First-principles data

According to r2SCAN+U shifted to the HSE06 gap, ZnMoF6 in C2/m has a n_∞ of 1.57, a high-frequency relative permittivity of 2.48, a n(589 nm) of 1.59, a birefringence in the long-wavelength limit of 0.048, an optical anisotropy Δn (589 nm) of 0.055 and a direct absorption onset at α = 1 μm⁻¹ of 4.96 eV.
According to r2SCAN+rVV10, BaAg2SnAs in I4mm has a 5p orbital population per Ba atom (occupied states) of 6.0, a DOS-weighted average of E − E_F over occupied Ba 5p states of -13.76 eV, a 4d orbital population per Ag atom (occupied states) of 9.8, a DOS-weighted average of E − E_F over occupied Ag 4d states of -5.00 eV, a 5s orbital population per Sn atom (occupied states) of 1.6 and a DOS-weighted average of E − E_F over occupied Sn 5s states of -7.53 eV.
At the r2SCAN shifted to the HSE06 gap level, Pm6TeO12 in R-3 (remark: 4f levels left out) shows a direct absorption onset at α = 1 μm⁻¹ of 4.57 eV, a calculated offset of the absorption onset above the band gap of 0.20 eV, a direct absorption onset at α = 10 μm⁻¹ of 5.71 eV, a 589 nm absorption coefficient due to k-conserving transitions of 0.00 per μm and a limiting efficiency of a 0.5-micrometre-thick solar cell based on the direct absorption spectrum of 0.0 %.
At the r2SCAN meta-GGA level, HfFe4Au in F-43m shows a local magnetic moment on Hf of -0.51 Bohr magnetons, a local magnetic moment on Fe of 2.61 Bohr magnetons and a local magnetic moment on Au of 0.05 Bohr magnetons.
At the r2SCAN+U level, NaCl-type CeO shows a d ln M/d ln V of 0.60 and a bulk modulus B of 132 GPa.
According to PET-OMat-S (machine-learned potential), Be2Hg2Se3Te in Cm has a mean atomic volume of 24.8 Å³ per atom.
According to r2SCAN meta-GGA, substitutional C on the O site paired with substitutional N on the O site (C_O–N_O) in monoclinic HfO2 in P2_1/c (remark: a level of C_O–N_O may be missing) has a (3+/2+) charge transition level above the VBM of 2.10 eV, a (2+/1+) charge transition level above the VBM of 2.48 eV and a (1+/3−) charge transition level above the VBM of 2.90 eV.
According to r2SCAN+rVV10, a (110)-oriented surface of AgZn2InSe4 in I-42m has a surface energy per unit area of 0.50 J/m^2.
At the r2SCAN meta-GGA level, Mg2Zn3Ge in R-3m shows a reflectance at 450 nm of 71 %, a reflectance at 550 nm of 75 %, a reflectance at 633 nm of 76 % and a reflectance at 650 nm of 76 %.
According to r2SCAN meta-GGA, Cu5AuGe in Cmmm has an ε_1 at 633 nm of -12 and an imaginary relative permittivity (2nk) at 633 nm of 14.
According to r2SCAN+U, NdTiO3 in Pnma (at 600 K) has a third-order anharmonic force in classically sampled thermal configurations as a percent of the harmonic force of 21, a Γ_4ph as a percentage of Γ_total for heat-carrying phonons of 7 and an off-diagonal contribution to lattice thermal conductivity in percent of 23.
At the r2SCAN meta-GGA level, BeCdSi2P4 in I-4 shows an E above hull of 48 meV per atom, an E_coh of 3.79 eV/atom and a density ρ of 3.31 g/cm³.